Simulation summary

Task: estimate the DFT (LDA) result for CdO in Fm-3m.
Answer: volume of the unit cell 101.0 Å³ and number of atoms in the cell 8

Task: estimate the DFT (r2SCAN) result for AlTaTi<sub>2</sub>C<sub>2</sub> in P6<sub>3</sub>/mmc.
Answer: unit cell volume 155.3 Å³ and number of formula units Z 2

Task: estimate the DFT (r2SCAN) result for Zr3SnO8 in Pm-3m.
Answer: unit-cell volume (Z = 1) 131.8 Å³ and volume per atom 10.98 Å³

Q: What does DFT (PBEsol) give for AgLa2 in P4/mmm?
A: The volume of the unit cell (Z = 2) is 173.1 Å³.

Q: What does DFT (r2SCAN) give for D019 AlTi<sub>3</sub>?
A: The unit cell volume is 132.5 Å³, the number of atoms in the cell is 8 and the volume per atom is 16.56 Å³.

Task: estimate the MACE-MPA-0 (machine-learned potential) result for marcasite-type OsP<sub>2</sub>.
Answer: unit-cell volume (6 atoms) 89.00 Å³

Task: estimate the DFT (r2SCAN) result for Be<sub>2</sub>CdSiSe<sub>5</sub> in P1.
Answer: cell volume 197.7 Å³ and number of formula units Z 1

Task: estimate the PET-OMat-S (machine-learned potential) result for B19 IrW.
Answer: cell volume (Z = 2) 60.76 Å³

Task: estimate the r²SCAN+U result for Gd3TiO6 in Ia-3.
Answer: unit-cell volume 1159 Å³, number of atoms in the cell 80 and volume per atom 14.49 Å³

Task: estimate the DFT (r2SCAN) result for Al<sub>4</sub>Ag in R-3m.
Answer: unit cell volume (hexagonal axes) 242.7 Å³ and number of atoms in the cell 15

Task: estimate the DFT (r2SCAN) result for Ag<sub>3</sub>SrAs<sub>2</sub> in R-3m.
Answer: conventional cell volume (hexagonal axes) 443.2 Å³ and number of atoms in the cell 18

Task: estimate the DFT (PBEsol) result for ordered Zr<sub>0.5</sub>Ti<sub>0.5</sub>Si in P2<sub>1</sub>/m.
Answer: conventional cell volume 127.9 Å³ and number of atoms in the cell 8

Q: What does DFT (r2SCAN) give for Pd<sub>3</sub>Ni<sub>3</sub>Ta<sub>2</sub> in P2<sub>1</sub>/m?
A: The unit cell volume (Z = 2) is 219.2 Å³.

Q: What does optB88-vdW give for 3R-TaS2 in R3m?
A: The volume of the unit cell (hexagonal axes, 9 atoms) is 178.1 Å³.

Task: estimate the r²SCAN+rVV10 result for SnTi2Se6 in C2/m.
Answer: volume of the conventional unit cell (Z = 2) 435.8 Å³

Task: estimate the DFT (LDA) result for cubic elpasolite YKCs<sub>2</sub>F<sub>6</sub>.
Answer: unit cell volume 773.5 Å³ and number of formula units Z 4